DFT results

non-crystalline Hf<sub>2</sub>Si<sub>2</sub>N<sub>2</sub>O<sub>5</sub>, Ti<sub>Hf</sub>, mean across sites by DFT-HSE06 (remark: this method failed its lab check in oxides; a learned potential made the glass) => transition level above valence band (+1/0) 0.55 eV, transition level below conduction band (+1/0) 3.84 eV, transition level above valence band (0/-1) 2.78 eV, transition level below conduction band (0/-1) 1.60 eV, transition level above valence band (-1/-2) 4.04 eV, transition level below conduction band (-1/-2) 0.34 eV
MgCd2ZnS4 (R3m), (11-20) surface, 8.0 Å film by WC => surface electron affinity 3.8 eV
V4GeSiN2 (P-6m2) by DFT-r2SCAN => electrons per atom (filled shells, V 3d) 3.8, band centre from the Fermi level (filled shells, V 3d) -2.75 eV, electrons per atom (filled shells, Ge 4s) 1.5, band centre from the Fermi level (filled shells, Ge 4s) -9.22 eV, electrons per atom (filled shells, Ge 4p) 2.8, band centre from the Fermi level (filled shells, Ge 4p) -3.98 eV
CoGaSn (F-43m) by DFT-r2SCAN => mean energy of a set of vacancies 0.36 eV
SrNi<sub>5</sub>Ge<sub>3</sub> (Cmcm) by DFT-r2SCAN => resistivity times mean free path along worst axis 24.6 ×10⁻¹⁶ Ω m²
Li3PS3 (R3m) by DFT-PBEsol => volume 18 Å³/atom
InSbSe (Cm), interstitial H, in the growth that favours it most by r2SCAN+rVV10 with HSE06 band edges => formation energy with Fermi level in mid gap 1.48 eV
CrI<sub>2</sub> (chromium(II) iodide) (C2/m) by r2SCAN+U+rVV10 and HSE06 => static dielectric constant 7
TaNbS4 (P-3m1), 1 + 1 superlattice by r2SCAN+D3(BJ) => formation energy -1.3 eV/atom
Sc<sub>5</sub>P<sub>2</sub> (P-1) by DFT-r2SCAN => formation energy -1.0 eV/atom
Ac<sub>2</sub>AgAu<sub>3</sub> (Pmm2) by DFT-r2SCAN => permittivity at 633 nm (ε1) -14, permittivity at 633 nm (ε2) 10
tetragonal silver thiogallate, +2.4% [110] uniaxial strain by DFT-HSE06 => mean transverse strain -0.841 %
Sc2HfPt3 (Immm) by DFT-r2SCAN => elastic constant (C11) 195 GPa, elastic constant (C12) 134 GPa, elastic constant (C13) 111 GPa, elastic constant (C22) 219 GPa, elastic constant (C23) 132 GPa, elastic constant (C33) 224 GPa
Zn<sub>2</sub>SiO<sub>5</sub> (Imm2) by DFT-r2SCAN => electron Frohlich coupling 2.09, electron polaron binding 132 meV, electron polaron mass 0.79 m_e, hole Frohlich coupling 8.42, mean longitudinal polar phonon 61 meV
LaHfNi<sub>2</sub> (P4/mmm) by DFT-r2SCAN => unscreened plasma energy of free electrons 5.06 eV, least unscreened plasma energy over polarisations 3.99 eV, lowest plasmon 11.80 eV, plasmonic quality −ε1/ε2 at 633 nm 0.03, sunlight absorbed by an opaque piece 41 %, daylight through a 10 nm film 29 %
rhombohedral bismuth ferrite (R3c), [1-100], [11-20] shear strain component = +1.8% by DFT-HSE06 => electron effective mass 2.06 m_e